compound & symmetry & system & theory & remark & result \\
\hline
monoclinic Al2K2O3F2 & #12 & - & DFT-r2SCAN & - & fluorine 2p occupation number per atom 5.7; occupied F 2p band centre relative to the VBM -3.81 eV \\
hexagonal Re2Tb & #194 & - & DFT-r2SCAN & - & PDOS(E_F) of terbium 5d orbitals per eV per atom of Tb 0.36; PDOS(E_F) of rhenium 5d orbitals per eV per atom of Re 0.79 \\
orthorhombic SnGaNi4 & #26 & - & DFT-r2SCAN & - & average volume of nickel atoms by Bader partitioning 11.9 Å3; average volume of gallium atoms by Bader partitioning 11.8 Å3; average volume of tin atoms by Bader partitioning 15.4 Å3 \\
3R-copper aluminum dioxide & - & +2% strain applied along the [0001] axis & HSE06+BSE & doubtful: the reference from which the result counts may be unsound & ground-state direct-exciton binding energy 0.728 eV \\
P63/mmc LaSeF (10-10)/Pnma MoO3 (100) junction & - & - & r2SCAN+rVV10 with HSE06 band edges & - & valence band offset E_v(LaSeF) − E_v(MoO3) 2.87 eV; conduction band offset E_c(LaSeF) − E_c(MoO3) 2.11 eV \\
triclinic Cu4P3Se4 & #2 & - & DFT-r2SCAN & - & average electron effective mass 0.45 m_0 \\
NiSi2 deposited on SiGe (001) & - & - & r2SCAN with HSE06 band edges & - & electron barrier height 0.791 eV; hole barrier height 0.244 eV \\
trigonal Ti6ON2 & #162 & - & DFT-r2SCAN & - & Drude plasma frequency 3.04 eV; root-mean-square Fermi velocity 2.61 ×10⁵ m/s; ρλ 15.8 ×10⁻¹⁶ Ω m²; lowest free-carrier plasma energy 2.68 eV; maximum plasma frequency 3.64 eV; resistivity scaling figure of merit ρλ for the best axis 10.8 ×10⁻¹⁶ Ω m² \\
rhombohedral LaAgLi2Br6 & #146 & - & r2SCAN+rVV10 shifted to the HSE06 gap & - & n_o(589 nm) 1.95; refractive index at 589 nm for light polarized along c 1.93 \\
Ta3W2Fe & P4/mmm & - & DFT-r2SCAN & - & magnitude of the Fe spin magnetic moment with spin-orbit coupling 1.75 μ_B \\
monoclinic Zn3Cu2Pd2 & #12 & - & DFT-r2SCAN & - & EFG V_zz (Pd) 4.03 ×10²¹ V/m²; EFG asymmetry (Pd) 0.80; magnitude of e²qQ/h at the Pd site 64.3 MHz; highest-frequency Pd NQR line 17.6 MHz; EFG V_zz (Cu) -1.87 ×10²¹ V/m²; EFG asymmetry (Cu) 0.78 \\
SiTe & Cmc21 & - & r2SCAN+rVV10 and r2SCAN & - & stiffness coefficient c11 113 GPa; stiffness coefficient c12 21.0 GPa; stiffness coefficient c13 5.0 GPa; stiffness coefficient c22 27.3 GPa; stiffness coefficient c23 6.4 GPa; stiffness coefficient c33 102 GPa \\
hexagonal tungsten silicide & - & holes & r2SCAN + SOC & The undoped crystal's own electrons and holes change the coefficient by 10 μV/K or more up to 10¹⁹ per cm³ at 300 K, up to 10²⁰ at 600 K and up to 10²⁰ at 900 K, and the second set's often at heavier doping and lower temperature too. Those values, of which some even have their sign reversed, hang on the gap, and on giving electrons and holes the same relaxation time. HSE06 gives these bands a gap of 0.41 eV & S (900 K, doping 1e+18 cm⁻³) 8 μV/K; S (900 K, doping 1e+19 cm⁻³) 21 μV/K; S (900 K, doping 1e+20 cm⁻³) 122 μV/K; S (900 K, doping 1e+21 cm⁻³) 120 μV/K \\
trigonal ZnSrLiF6 & #149 & biaxial ε_∥ = +1.5%, (0001) plane & MACE-MPA-0 (machine-learned potential) & - & lowest zone-center optical phonon frequency (negative if imaginary) 85.06 cm⁻¹ \\
monoclinic Ta3Ti6BaC6O6 & #12 & - & DFT-r2SCAN & - & specific surface energy of the easiest face in its most favourable termination 0.76 J m-2 \\
MgZnSe2 & I-42d & - & DFT-PBEsol & - & lowest zone-center optical phonon frequency (negative if imaginary) 69.70 cm⁻¹; orientationally averaged electronic relative permittivity ε_r,∞ 5.897; directionally averaged lattice thermal conductivity κ_L at 300 K 10.98 W/m·K; lattice thermal conductivity perpendicular to the c axis at 300 K 10.82 W/m·K; c-axis lattice thermal conductivity at 300 K 11.31 W/m·K; isotopically pure lattice thermal conductivity κ_pure at 300 K, averaged over x, y and z 11.37 W/m·K \\
CaIr2SiAs & P4/nmm & - & DFT-r2SCAN & - & Im ε_inter at ħω = 0.5 eV 30; Im ε_inter at ħω = 0.75 eV 29; Im ε_inter at ħω = 1 eV 28; Im ε_inter at ħω = 1.25 eV 22; Im ε_inter at ħω = 1.5 eV 19; Im ε_inter at ħω = 2 eV 20 \\
tetragonal strontium diiodide & #136 & type: fluorite & the RPA on a second structure type (on r2SCAN's orbitals) & - & RPA relative energy of the fluorite structure 11 meV/atom; magnitude of the energy difference from the fluorite phase (RPA) 11 meV/atom \\
YGaO3 & R-3c & - & SCAN+rVV10 & doubtful & hole effective mass (harmonic mean over directions) 1.533 m_0 \\
L12 Ru3Nb & - & T = 300 K & DFT-r2SCAN & metallic, and in good metals electrons carry most of the heat; the lattice part leaves out scattering by electrons, so may be too high & Wiedemann–Franz electronic thermal conductivity at 300 K 56 W/m·K; phonon thermal conductivity (κ_ph) 21 W/m·K; isotope-pure lattice thermal conductivity (LTC) 26 W/m·K; lattice thermal conductivity including grain-boundary scattering (100 nm grains) 15 W/m·K; lattice heat diffusivity 7.7 mm²/s; isochoric heat capacity per unit volume 2.72 MJ/(m³ K); specific-heat-weighted anharmonic phonon linewidth in percent of frequency 0.57 \\
rhombohedral Y3O4 & #166 & spin-unpolarized & r2SCAN+rVV10 & - & calculated energy gap 0.00 eV \\
orthorhombic SnPd5Mn2 & #55 & (201) slab & DFT-r2SCAN & - & workfunction 4.60 eV \\
BaAgAlF6 & P312 & - & DFT-r2SCAN & has imaginary modes & clamped-ion dielectric permittivity ε(∞) 2.17; index of refraction 1.47; Δn 0.025; sub-bandgap reflectance 0.037; electronic part of the polarisability (α_el) 9.79 Å³ per formula unit; ω_LO,max 641 cm⁻¹ \\
hexagonal Ba7Br2Cl12 & #174 & - & r2SCAN+rVV10 & - & m*_DOS (electrons) 0.64 m_0; 300 K effective density of conduction-band states N_C 1.3e+19 cm⁻³; splitting between the lowest and second-lowest conduction bands 0.44 eV; hole effective mass m_p* 4.1 m_0; valence band DOS mass 6.0 m_0; hole effective density of states (Nv) at 300 K 3.7e+20 cm⁻³ \\
tetragonal Au4CuPd4 & #139 & - & DFT-r2SCAN & - & Im ε_inter at ħω = 0.5 eV 29; Im ε_inter at ħω = 0.75 eV 28; Im ε_inter at ħω = 1 eV 30; Im ε_inter at ħω = 1.25 eV 27; Im ε_inter at ħω = 1.5 eV 21; Im ε_inter at ħω = 2 eV 15 \\
rhombohedral MnCaK2Cl6 & #148 & - & r2SCAN+U+rVV10 & - & energy above the convex hull 23 meV/atom; density 2.41 g/cm^3 \\
ML HfSe2 on a Td-MoTe2 electrode & - & - & r2SCAN+rVV10 & - & ideal work of separation (unrelaxed) 0.252 J m-2; vertical distance between the monolayer and the surface 3.421 Å; WF of the contact 4.618 eV; sheet-induced vacuum level shift 0.383 eV \\
orthorhombic AuLaSi & #71 & - & DFT-r2SCAN & - & CIE L* 73; a* -5; CIELAB yellow-blue coordinate b* 4; C*_ab 7 \\
Sc3Ni4 & R-3 & - & DFT-r2SCAN & - & Im ε_inter at ħω = 0.5 eV 102; Im ε_inter at ħω = 0.75 eV 67; Im ε_inter at ħω = 1 eV 35; Im ε_inter at ħω = 1.25 eV 28; Im ε_inter at ħω = 1.5 eV 24; Im ε_inter at ħω = 2 eV 18 \\
rhombohedral Al4CdSb4S & #160 & (11-20) slab & r2SCAN+rVV10 & - & surface ionization potential (IP) 5.24 eV \\
melt-quenched amorphous ZnSnO3 & - & point defect Li(Zn), ⟨…⟩ over sites & DFT-HSE06 & this method failed its lab check; a learned potential made the glass & acceptor ionization energy (-/0) 0.79 eV; transition level ε(-/0) measured down from the CBM 1.71 eV \\
triclinic AlRuSi & #2 & - & DFT-HSE06 & - & calculated energy gap 0.00 eV \\